Simulation summary

crystal  space group  system  functional  result
SrYZn2Si2  P-3m1  -  DFT-r2SCAN  c-axis resistivity–mean free path product 142.3 10⁻¹⁶ Ω m²
Sc2HfZnN  P4/mmm  -  DFT-r2SCAN  c-axis resistivity–mean free path product 15.04 10⁻¹⁶ Ω m²
Ta2Ru3  I4/mmm  -  DFT-r2SCAN  c-axis resistivity–mean free path product 47.13 10⁻¹⁶ Ω m²
HfSi  P6_3/mmc  -  DFT-PBEsol  c-axis resistivity–mean free path product 35.00 10⁻¹⁶ Ω m²; ΔE relative to Cmcm 766.3 meV per atom
Sr2CaAu  P4mm  -  DFT-r2SCAN  c-axis resistivity–mean free path product 21.63 10⁻¹⁶ Ω m²
SrAgSi3  I4mm  on the lattice of SrAgGe3  DFT-PBEsol  c-axis resistivity–mean free path product 58.35 10⁻¹⁶ Ω m²
Ca2PdZn3  R-3m  -  DFT-r2SCAN  c-axis resistivity–mean free path product 11.67 10⁻¹⁶ Ω m²
TiSb2  P4/nmm  -  DFT-PBEsol  c-axis resistivity–mean free path product 62.34 10⁻¹⁶ Ω m²